DFT results

cesium cadmium cobalt hydride CsCdCoH6 (#149) by PET-OMat-S (machine-learned potential) → cell volume V (Z = 1) 125.8 Å³
zirconium sulfide ZrS2 (#164) by PET-OMat-S+D3(BJ) (machine-learned potential) → cell volume (3 atoms) 65.47 Å³
ordered AlAs0.25P0.75 (#31) by r²SCAN → unit cell volume 337.9 Å³, number of atoms in the cell 16
1T-HfSe2 by r²SCAN+D3(BJ) → conventional cell volume 75.25 Å³, number of formula units Z 1
cesium thallium iron fluoride Cs2TlFeF6 (#225) by GGA-PBE → unit-cell volume 822.9 Å³, number of formula units Z 4
NbZrV2Si4 (Pmm2) by GGA-PBEsol → unit cell volume 118.7 Å³, number of formula units Z 1, volume per atom 14.84 Å³
intermetallic Rh2IrCu3 (#38) by r²SCAN+SOC → unit cell volume (12 atoms) 154.4 Å³
barium selenide BaSe2 (#139) by GGA-PBEsol (remark: doubtful: it relaxed to a cell whose proportions differ from the given one's by over 8%) → volume of the conventional unit cell (6 atoms) 191.8 Å³
GeN4PbZn2 (#31) by HSE → unit cell volume (Z = 2) 205.1 Å³, volume per atom 12.82 Å³
barium magnesium telluride BaMg3Te4 (#221) by GGA-PBEsol → unit cell volume (8 atoms) 249.3 Å³
Cd(NH2)I (Pmma) by r²SCAN+rVV10 → cell volume V 184.3 Å³, number of formula units Z 2, volume per atom 18.43 Å³
In2Mg (I4/mcm) by r²SCAN → volume of the conventional unit cell (12 atoms) 299.3 Å³
intermetallic Sr2Ca6PtAg (#225) by r²SCAN → unit cell volume 1585 Å³, number of formula units Z 4
sodium osmium oxide NaOs2O6 (#227) by PET-OMAD-S (machine-learned potential) → volume of the unit cell 1020 Å³, number of formula units Z 8
intermetallic YZn5 (#191) by MACE-MPA-0 (machine-learned potential) → unit-cell volume (6 atoms) 101.9 Å³
As3B7P2Sb2 (#160) by r²SCAN → unit cell volume (hexagonal axes, Z = 3) 602.3 Å³
β-O7P2Zn2 (#12) by GGA-PBEsol → conventional cell volume 237.0 Å³, number of atoms in the cell 22
scheelite-type INaO4 by PET-OMAD-S (machine-learned potential) → unit cell volume 346.7 Å³, number of atoms in the cell 24
potassium gold protactinium telluride KAuPaTe4 (#11) by r²SCAN+rVV10 → cell volume V (Z = 2) 436.4 Å³, volume per atom 31.17 Å³
Sc5Al3 (I4/mcm) by GAM → unit cell volume (32 atoms) 654.5 Å³, volume per atom 20.45 Å³
magnesium selenide MgSe (#186) by GGA-PBE → volume of the conventional unit cell (Z = 4) 215.2 Å³
intermetallic Ti4WPd3 (#123) by r²SCAN → volume of the unit cell 125.4 Å³, number of formula units Z 1
Ge3Si7 (R3m) by PET-OMAD-S (machine-learned potential) → unit cell volume (hexagonal axes) 623.1 Å³, number of atoms in the cell 30
cubic BaSnO3 (Pm-3m) by r²SCAN+rVV10 → unit-cell volume (5 atoms) 69.85 Å³